Simulation summary

r2SCAN meta-GGA predicts that LuBiV2O8 (I-4m2) has a per-atom electron population of the occupied Lu(5d) states of 1.1, a VBM-referenced center of mass of the occupied Lu 5d partial DOS of -3.15 eV, a per-atom electron population of the occupied Lu(4f) states of 14, a VBM-referenced center of mass of the occupied Lu 4f partial DOS of -2.33 eV, a per-atom electron population of the occupied Bi(6s) states of 1.8 and a VBM-referenced center of mass of the occupied Bi 6s partial DOS of -7.34 eV.
r2SCAN meta-GGA gives CaLa2TiO6 (R-3) a per-atom electron population of the occupied O(2p) states of 4.9 and a VBM-referenced center of mass of the occupied O 2p partial DOS of -1.67 eV.
r2SCAN+rVV10 predicts that C12H2AgCl2N4 (P2/c) has a per-atom electron population of the occupied H(1s) states of 0.6, a centre of gravity of the occupied H 1s states with respect to the Fermi energy of -6.83 eV, a per-atom electron population of the occupied Cl(3p) states of 5.0 and a centre of gravity of the occupied Cl 3p states with respect to the Fermi energy of -4.40 eV.
r2SCAN meta-GGA predicts that ordered BaZn2Ga1.5Al0.5 (P-4m2) has a per-atom electron population of the occupied Ba(5p) states of 6.0, a centre of gravity of the occupied Ba 5p states with respect to the Fermi energy of -13.26 eV, a per-atom electron population of the occupied Zn(3d) states of 10, a centre of gravity of the occupied Zn 3d states with respect to the Fermi energy of -7.29 eV, a per-atom electron population of the occupied Ga(4s) states of 1.6 and a centre of gravity of the occupied Ga 4s states with respect to the Fermi energy of -5.98 eV.
r2SCAN+U predicts that YVF5 (C2/c) has a per-atom electron population of the occupied Y(4d) states of 0.9, a VBM-referenced center of mass of the occupied Y 4d partial DOS of -7.03 eV, a per-atom electron population of the occupied V(3d) states of 3.4, a VBM-referenced center of mass of the occupied V 3d partial DOS of -0.78 eV, a per-atom electron population of the occupied F(2p) states of 5.6 and a VBM-referenced center of mass of the occupied F 2p partial DOS of -6.43 eV.
r2SCAN meta-GGA predicts that TaPd15Sn4 (P4/mmm) has a per-atom electron population of the occupied Ta(5d) states of 3.6, a centre of gravity of the occupied Ta 5d states with respect to the Fermi energy of -3.85 eV, a per-atom electron population of the occupied Pd(4d) states of 9.3, a centre of gravity of the occupied Pd 4d states with respect to the Fermi energy of -3.28 eV, a per-atom electron population of the occupied Sn(5s) states of 1.4 and a centre of gravity of the occupied Sn 5s states with respect to the Fermi energy of -7.94 eV.
r2SCAN meta-GGA predicts that AgCuHgSnS4 (I-4) has a per-atom electron population of the occupied Ag(4d) states of 9.8, a centre of gravity of the occupied Ag 4d states with respect to the Fermi energy of -3.47 eV, a per-atom electron population of the occupied Cu(3d) states of 9.7, a centre of gravity of the occupied Cu 3d states with respect to the Fermi energy of -1.72 eV, a per-atom electron population of the occupied Hg(5d) states of 10 and a centre of gravity of the occupied Hg 5d states with respect to the Fermi energy of -7.13 eV.
r2SCAN+rVV10 gives C16H12Br2N4Zn (P-1) a per-atom electron population of the occupied Zn(3d) states of 10, a VBM-referenced center of mass of the occupied Zn 3d partial DOS of -4.74 eV, a per-atom electron population of the occupied C(2p) states of 2.8, a VBM-referenced center of mass of the occupied C 2p partial DOS of -4.78 eV, a per-atom electron population of the occupied N(2p) states of 3.4 and a VBM-referenced center of mass of the occupied N 2p partial DOS of -4.18 eV.
r2SCAN+rVV10 gives Sc6Bi2Sb3Te (C2/m) a per-atom electron population of the occupied Sb(5s) states of 1.6, a centre of gravity of the occupied Sb 5s states with respect to the Fermi energy of -9.81 eV, a per-atom electron population of the occupied Sb(5p) states of 4.0, a centre of gravity of the occupied Sb 5p states with respect to the Fermi energy of -2.94 eV, a per-atom electron population of the occupied Te(5s) states of 1.7 and a centre of gravity of the occupied Te 5s states with respect to the Fermi energy of -12.56 eV.
r2SCAN+rVV10 predicts that CoInSn2Te (P4/mmm) has a per-atom electron population of the occupied Co(3d) states of 8.0, a centre of gravity of the occupied Co 3d states with respect to the Fermi energy of -1.86 eV, a per-atom electron population of the occupied In(5s) states of 1.5, a centre of gravity of the occupied In 5s states with respect to the Fermi energy of -4.60 eV, a per-atom electron population of the occupied In(5p) states of 1.7 and a per-atom electron population of the occupied Sn(5s) states of 1.6.
r2SCAN meta-GGA gives SrZn2Ge2 (C2/m) a per-atom electron population of the occupied Zn(3d) states of 10, a centre of gravity of the occupied Zn 3d states with respect to the Fermi energy of -8.02 eV, a per-atom electron population of the occupied Ge(4s) states of 1.6, a centre of gravity of the occupied Ge 4s states with respect to the Fermi energy of -9.10 eV, a per-atom electron population of the occupied Ge(4p) states of 3.8 and a centre of gravity of the occupied Ge 4p states with respect to the Fermi energy of -3.25 eV.
r2SCAN+rVV10 predicts that CaPbGeBr6 (P-31c) has a per-atom electron population of the occupied Br(4p) states of 5.5 and a VBM-referenced center of mass of the occupied Br 4p partial DOS of -2.40 eV.
r2SCAN meta-GGA gives Ba3TiSn2O9 (P-3m1) a per-atom electron population of the occupied Ba(5p) states of 5.9, a VBM-referenced center of mass of the occupied Ba 5p partial DOS of -10.18 eV, a per-atom electron population of the occupied Ti(3d) states of 2.0, a VBM-referenced center of mass of the occupied Ti 3d partial DOS of -2.81 eV, a per-atom electron population of the occupied Sn(5s) states of 0.6 and a VBM-referenced center of mass of the occupied Sn 5s partial DOS of -6.57 eV.
r2SCAN meta-GGA gives Cr3Rh4Si (I4/mmm) a per-atom electron population of the occupied Cr(3d) states of 4.9, a centre of gravity of the occupied Cr 3d states with respect to the Fermi energy of -1.95 eV, a per-atom electron population of the occupied Rh(4d) states of 8.3, a centre of gravity of the occupied Rh 4d states with respect to the Fermi energy of -2.94 eV, a per-atom electron population of the occupied Si(3p) states of 2.8 and a centre of gravity of the occupied Si 3p states with respect to the Fermi energy of -4.61 eV.
r2SCAN meta-GGA predicts that RbY(NH2)4 (C2/c) has a per-atom electron population of the occupied H(1s) states of 0.4 and a VBM-referenced center of mass of the occupied H 1s partial DOS of -5.53 eV.
r2SCAN meta-GGA predicts that Ca10AlTi8NbSi10O50 (P-1) has a per-atom electron population of the occupied Al(3p) states of 0.7, a VBM-referenced center of mass of the occupied Al 3p partial DOS of -3.93 eV, a per-atom electron population of the occupied Ti(3d) states of 1.9, a VBM-referenced center of mass of the occupied Ti 3d partial DOS of -3.14 eV, a per-atom electron population of the occupied Nb(4d) states of 2.5 and a VBM-referenced center of mass of the occupied Nb 4d partial DOS of -3.78 eV.